Computed values

BeMoN2 (#186)
functional: r2SCAN
mass density: 6.28 g/cm3
energy of cohesion: 5.67 eV/atom

CaCr2O4 (Pmma)
functional: r2SCAN+U
mass density: 4.23 g/cm3
measured: CaCr2O4 (phase not stated): density 4.8 g/cm³ (pycnometry)

Si0.9Ti0.1OxNy glass (N/(N+O) = 0.06)
functional: HSE06
remark: a learned potential made the glass
calculated E_g (with band tails): 4.111 eV

BaMg2Zn6 (#71)
functional: r2SCAN
size of the Mg NMR quadrupolar coupling C_Q: 3.28 MHz
highest NQR transition frequency for Mg: 0.881 MHz

W(110) deposited on LaScO3(100) (orthorhombic perovskite type)
functional: r2SCAN+rVV10
remark: this method failed a lab check: a work of adhesion's change between two substrates
separation work: 2.05 J m-2
effective work of adhesion min(W_sep, 2γ_metal): 2.05 J m-2
Young–Dupré contact angle: 118 degrees

alpha-trizinc diphosphide, on the r2SCAN structure
functional: r2SCANh
calculated minimum direct band gap: 1.22 eV
measured: band gap 1.5 eV (tetragonal, direct)

caesium hydroxide (#62)
functional: r2SCAN
remark: without LO-TO splitting
highest-frequency Γ mode without LO–TO splitting: 3630 cm^-1

KMgP3O9 (P-6c2)
functional: r2SCAN
n_o: 1.536
refractive index for polarisation parallel to the c-axis: 1.522

Cs4HBr2Cl (#10)
functional: HSE06
calculated band gap: 4.35 eV

bilayer ZrSe3
functional: r2SCAN+rVV10
remark: this method failed a lab check: work of separation
work of adhesion (W_ad): 0.325 J m-2

Ag3AuTeSe (#8)
functional: rVV10
heat of formation: -0.01 eV/atom

BaPtCuZn (R3m)
functional: r2SCAN
product of resistivity and electron mean free path along the least favourable axis: 40.4 ×10⁻¹⁶ Ω m²

CuInGa4Te8 (#111)
functional: r2SCAN+rVV10
electron mass m* in the basal (ab) plane: 0.23 m_0
effective electron mass in the c direction: 0.25 m_0

La2NSeF (#12), p-type carriers
functional: HSE06+SOC
600 K Seebeck coefficient when doped to 1e+18 carriers per cubic centimeter: 757 μV K⁻¹
600 K Seebeck coefficient when doped to 1e+19 carriers per cubic centimeter: 559 μV K⁻¹
600 K Seebeck coefficient when doped to 1e+20 carriers per cubic centimeter: 361 μV K⁻¹
600 K Seebeck coefficient when doped to 1e+21 carriers per cubic centimeter: 163 μV K⁻¹

La2RuCuZn (#11)
functional: r2SCAN
Fermi-level density of states: 0.66 per eV per atom

SrHgSn (#186), +2% uniaxial strain along [0001]
functional: HSE06
electronic density of states near the Fermi level (within about 0.2 eV): 0.097 states/eV per atom
E_strain: 0.765 meV per atom
axial stress under uniaxial loading (tensile positive): 0.353 GPa

Cu5ZnO8 (#216)
functional: r2SCAN
largest on-site spin moment (sphere-integrated): 0.96 Bohr magnetons

Mg3Al2Se6 (#146)
functional: r2SCAN+rVV10
bulk modulus: 37 GPa

InNb3(PO4)6 (#146)
functional: r2SCAN
remark: signs depend on the cell's orientation
electronic contribution to the Pockels coefficient r33: 0.87 pm/V
electronic contribution to the Pockels coefficient r11: 0.54 pm/V
electronic contribution to the Pockels coefficient r22: -0.38 pm/V
electronic contribution to the Pockels coefficient r13: -0.27 pm/V
electronic contribution to the Pockels coefficient r41: 0.00 pm/V
electronic contribution to the Pockels coefficient r51: -0.28 pm/V

CuInGa4Se8 (#111), neutral H interstitial (H_i), 28-atom cell, from the pure elements
functional: OFR2
remark: doubtful: it includes the strain energy of another functional's geometry
E_form: 1.33 eV

Pt3Au2, (0001)-cut slab, about 12 Å thick ({111} on the underlying cubic axes), with Ni for the outermost Pt
functional: PBEsol
electronic density of states near the Fermi level (within about 0.2 eV): 1.719 states/eV per atom
near-E_F spin polarization: -75.20 %
highest spin magnetic moment among all atomic sites: 0.627 Bohr magnetons

SrW0.65Mo0.35O4 (#88), random substitutional alloy
functional: HSE06
calculated band gap: 5.44 eV

Sr4Zr4O11 (P1), Ta substituting for Zr (site 4 of 4), 1 in 8
functional: PBEsol
remark: doubtful
total magnetic moment per cell: 0.175 Bohr magnetons
highest spin magnetic moment among all atomic sites: 0.031 Bohr magnetons

BiO2 (Pmc21)
functional: r2SCAN
hole effective mass along the c axis: 2.0 m_0
m_h* along a: 3.0 m_0

TaFeRh2 (#123), on the lattice of TaRuRh2
functional: PBEsol+DMFT
largest paramagnetic-state d-shell local moment at long times: 1.465 Bohr magnetons
maximum instantaneous local moment of a d shell: 2.201 Bohr magnetons
QP mass enhancement: 2.741

Zr6SnBi (Pm-3)
functional: r2SCAN
unscreened Drude plasma energy: 3.73 eV
lowest bulk plasmon energy: 17.03 eV
localised surface plasmon Q factor (−ε_1/ε_2) for 633 nm light: 0.18
solar absorptivity of the opaque material: 40 %
visible light transmission (VLT) through a 10 nm film: 29 %
mean interband ε″ (800–2500 nm): 40

Ba2MgPd4In3 (#115), neutral Pd monovacancy (VPd) (site 1 of 3), 30-atom cell
functional: PBEsol
electronic density of states near the Fermi level (within about 0.4 eV): 0.545 states/eV per atom

NiFe2Te2 (#72)
functional: r2SCAN+rVV10
density of states at the Fermi level with spin-orbit coupling: 0.08 per eV per atom

Ca2Sc2Si2O (I4/mmm), electrons
functional: r2SCAN+SOC
remark: The undoped crystal's own electrons and holes change the coefficient by 10 μV/K or more up to 10²⁰ per cm³ at 300 K, up to 10²¹ at 600 K and up to 10²¹ at 900 K, and the second set's often at heavier doping and lower temperature too. Those values hang on the overlap, and on giving electrons and holes the same relaxation time. r2SCAN can close a real gap
600 K Seebeck coefficient when doped to 1e+18 carriers per cubic centimeter: -15 μV K⁻¹
600 K Seebeck coefficient when doped to 1e+19 carriers per cubic centimeter: -16 μV K⁻¹
600 K Seebeck coefficient when doped to 1e+20 carriers per cubic centimeter: -22 μV K⁻¹
600 K Seebeck coefficient when doped to 1e+21 carriers per cubic centimeter: -27 μV K⁻¹

In3Se4 (#166), at 300 K
functional: r2SCAN+rVV10
heat-carrier mean free path (median): 4.0 nm
median group velocity of heat-carrying phonons: 1.5 km s⁻¹
median lifetime of the phonons responsible for heat conduction: 2.7 ps

CaHgSn (#186), n-type carriers
functional: HSE06+SOC
maximum PF/τ at room temperature: 14 ×10¹⁰ W/(m K² s)
maximum PF/τ at 600 K: 48 ×10¹⁰ W/(m K² s)
maximum PF/τ at 900 K: 85 ×10¹⁰ W/(m K² s)

CaCuMg14O16 (#47)
functional: r2SCAN+U+rVV10
heat of formation: -2.89 eV/atom